Computed values

| Crystal | Space group | Functional | Result |
|---|---|---|---|
| RuIr2Ga4 | I4/mmm, no. 139 | r²SCAN | C11 299 GPa; C12 145 GPa; C13 149 GPa; C33 291 GPa; C44 92.5 GPa; C66 95.8 GPa |
| CaMgAu2 | P4/mmm, no. 123 | r²SCAN | C11 88.2 GPa; C12 58.9 GPa; C13 56.2 GPa; C33 116 GPa; C44 28.5 GPa; C66 41.7 GPa |
| Ca2HfZrP4 | P2/m, no. 10 | r²SCAN | C46 20.6 GPa |
| ScWCr4 | F-43m | r²SCAN | C11 324 GPa; C12 178 GPa; C44 96.1 GPa |
| EuF3 | Pnma | r²SCAN | C11 204 GPa; C12 90.3 GPa; C13 106 GPa; C22 233 GPa; C23 62.8 GPa; C33 157 GPa |
| Ni6ZnAl8 | R-3, no. 148 | r²SCAN | C11 256 GPa; C12 94.2 GPa; C13 71.8 GPa; C33 307 GPa; C44 94.9 GPa; C14 0.0 GPa |
| Mg4AgGa | C2/m, no. 12 | r²SCAN | C11 64.4 GPa; C12 46.2 GPa; C13 39.8 GPa; C22 74.4 GPa; C23 36.5 GPa; C33 74.9 GPa |
| LiI | P63/mmc, no. 194 | r2SCAN+rVV10 | C11 43.8 GPa; C12 16.7 GPa; C13 9.9 GPa; C33 46.3 GPa; C44 11.1 GPa |
| C12H10Cu2N4O8 | P21/c, no. 14 | r2SCAN+rVV10 | C44 9.4 GPa; C55 7.1 GPa; C66 11.9 GPa; C15 -2.5 GPa; C25 -5.0 GPa; C35 -1.2 GPa |
| ZrTi2NiPd3As4 | Pm, no. 6 | r²SCAN | C44 61.3 GPa; C55 57.9 GPa; C66 71.7 GPa; C15 3.0 GPa; C25 -1.9 GPa; C35 5.8 GPa |
| ScZrMo2C3 | Cm, no. 8 | r²SCAN | C44 116 GPa; C55 78.8 GPa; C66 120 GPa; C15 -16.8 GPa; C25 -0.9 GPa; C35 -22.6 GPa |
| Y2Ru2O7 | Fd-3m | r²SCAN | C11 340 GPa; C12 142 GPa; C44 94.9 GPa |